Simulation summary

Task: estimate the r²SCAN shifted to the HSE06 gap result for monoclinic Cd1 Ge2 Hg1 O6 (C2/c, No. 15).
Answer: direct absorption onset at α = 1 μm⁻¹ 3.80 eV, calculated onset–gap separation (E_onset − E_gap) 0.69 eV, direct absorption onset at α = 10 μm⁻¹ 4.60 eV, coefficient of direct absorption for 589 nm light 0.00 per μm and ideal PCE at 0.5 μm absorber thickness (direct transitions only) 0.8 %

Task: estimate the DFT-PBEsol result for rhombohedral Ga2 Pt2 Sc1 Zn2 (R-3m, No. 166).
Answer: minimum optical phonon frequency ω_min at the Γ point (imaginary modes negative) 70.36 1/cm, ab-plane electron-phonon resistivity at 300 K 12.50 μΩ-cm, phonon-limited resistivity along the c axis at 300 K 51.83 μΩ-cm, λ 0.438 and conduction-electron mean free path at 300 K 7.818 nm

Q: What does DFT-HSE06 give for cubic Cu1 Ni1 V6 (Pm-3, No. 200) (remark: without LO-TO splitting)?
A: The highest Γ-point phonon frequency is 304 1/cm.

Task: estimate the HSE06+SOC result for electrons in the conduction band of orthorhombic N3 V1 Zn2 (Cmc21, No. 36).
Answer: Seebeck coefficient (1e+18 cm⁻³ doping, 900 K) -620 uV/K, Seebeck coefficient (1e+19 cm⁻³ doping, 900 K) -422 uV/K, Seebeck coefficient (1e+20 cm⁻³ doping, 900 K) -233 uV/K and Seebeck coefficient (1e+21 cm⁻³ doping, 900 K) -93 uV/K

Task: estimate the isotropic Eliashberg theory in r²SCAN result for trigonal Ge2 Sr1 (P-3m1, No. 164).
Answer: superconducting critical temperature T_c (isotropic Migdal–Eliashberg, r2SCAN) 0.0 K

Task: estimate the DFT-r2SCAN result for tetragonal Ag1 Mg2 Pt2 Sc5 (P4/mbm, No. 127).
Answer: DOS at E_F with SOC 0.61 per eV per atom

Q: What does DFT-r2SCAN give for cubic Al20 Pr1 V2 (Fd-3m, No. 227)?
A: The heat of formation is -0.21 eV/atom.

Task: estimate the r²SCAN+rVV10 result for trigonal Bi5 In2 Ni3 (P-3m1, No. 164).
Answer: heat of formation -0.03 eV/atom